Simulation summary

Cs2GeP2 in Ibam, No. 72 by LDA -> cell volume V (20 atoms) 635.4 Å³
Pb6STe5 in C2/m, No. 12 by optB88-vdW -> cell volume 845.8 Å³, number of atoms in the cell 24
Pb4Ga4GeS12 in P-421c, No. 114 by optB88-vdW -> unit-cell volume (42 atoms) 1011 Å³
SiAsS3 in C2/m, No. 12 by r²SCAN+rVV10 -> volume of the unit cell (Z = 4) 444.0 Å³
CaNbSe2 in P-1, No. 2 by r²SCAN+rVV10 -> conventional cell volume 337.4 Å³, number of atoms in the cell 16
Pt2B in P63/mmc, No. 194 by HSE06 -> volume of the unit cell 75.91 Å³, number of atoms in the cell 6
Ga8PAs6Sb in Pmm2, No. 25 by GFN1-xTB (tight binding) -> unit cell volume 391.1 Å³, number of formula units Z 1
NbAg in Pmma by r2SCAN -> unit-cell volume (4 atoms) 69.43 Å³, volume per atom 17.36 Å³
Rb2MnU2Se6 in C2/m, No. 12 by r²SCAN+rVV10 -> unit cell volume (22 atoms) 698.7 Å³
PdSi in Pm-3m, No. 221 by TM -> volume of the unit cell 27.54 Å³, number of atoms in the cell 2, volume per atom 13.77 Å³
GeBrCl in Pm by optB86b-vdW -> unit-cell volume 167.2 Å³, number of atoms in the cell 6, volume per atom 27.86 Å³
InBNSb in R3m, No. 160 by PBE -> cell volume V (hexagonal axes, 12 atoms) 213.7 Å³
ScPdSi in P-6m2 by r2SCAN -> cell volume 99.40 Å³, number of formula units Z 2
Ag3Si2 in R-3m, No. 166 by SevenNet-l3i5 (machine-learned potential) -> cell volume V (hexagonal axes) 254.4 Å³, number of atoms in the cell 15, volume per atom 16.96 Å³
Ca4MgTe4S in Immm, No. 71 by r2SCAN -> conventional cell volume (20 atoms) 590.3 Å³
cubic KBH4 in F-43m by PBE -> cell volume (Z = 4) 301.8 Å³
Rh5Zn in P4/mmm by r²SCAN+D3(BJ)-ATM -> volume of the conventional unit cell (6 atoms) 81.33 Å³
AlB3N4 in P63mc, No. 186 by PBEsol -> cell volume V (16 atoms) 111.5 Å³
Ba2SrF6 in Immm, No. 71 by MS0 -> unit cell volume (18 atoms) 336.0 Å³
coesite (SiO2) in C2/c by PBEsol -> unit cell volume (48 atoms) 557.4 Å³
Nb3SBr6Cl in P3m1, No. 156 by r²SCAN+rVV10 -> cell volume V (Z = 1) 272.8 Å³
AsSeI in P21/c, No. 14 by RPBE (remark: it relaxed far from the starting structure) -> unit cell volume (12 atoms) 681.1 Å³
WRuPdSi3 in Pmm2 by PBEsol -> unit cell volume (Z = 1) 95.21 Å³
w-AlN by PBE+D3 -> volume of the unit cell 41.94 Å³, number of formula units Z 2